At the DFT-r2SCAN level, TiAgIn2 intermetallic (P4/mmm) shows a perceptual lightness L* of 77, a CIELAB a* of 2, a b* (CIELAB color) of -4 and a chroma in the CIE L*a*b* colour space of 4. At the DFT-r2SCAN level, RhPd2Al2 intermetallic (Cmmm) shows a perceptual lightness L* of 76, a CIELAB a* of 1, a b* (CIELAB color) of 5 and a chroma in the CIE L*a*b* colour space of 5. According to DFT-r2SCAN, yttrium platinum antimonide (Y2Pt9Sb) (P4/mmm) has a perceptual lightness L* of 79, a CIELAB a* of 0.00, a b* (CIELAB color) of -4 and a chroma in the CIE L*a*b* colour space of 4. According to DFT-r2SCAN, yttrium gallium germanide (Y2Ga3Ge) (Pmm2) has a perceptual lightness L* of 81, a CIELAB a* of -1, a b* (CIELAB color) of 8 and a chroma in the CIE L*a*b* colour space of 8. At the DFT-r2SCAN level, scandium nickel boride (ScNi12B6) (R-3m) shows a perceptual lightness L* of 77, a CIELAB a* of 2, a b* (CIELAB color) of 4 and a chroma in the CIE L*a*b* colour space of 5. At the DFT-r2SCAN level, Zr2PdGa8 intermetallic (P4/mmm) shows a perceptual lightness L* of 80, a CIELAB a* of 1, a b* (CIELAB color) of 0.00 and a chroma in the CIE L*a*b* colour space of 1. According to DFT-r2SCAN, scandium tantalum boride (ScTaB4) (P6/mmm) has a perceptual lightness L* of 78, a CIELAB a* of 1, a b* (CIELAB color) of 2 and a chroma in the CIE L*a*b* colour space of 2. At the DFT-r2SCAN level, VNiPt intermetallic (Imm2) shows a perceptual lightness L* of 84, a CIELAB a* of -1, a b* (CIELAB color) of -4 and a chroma in the CIE L*a*b* colour space of 4.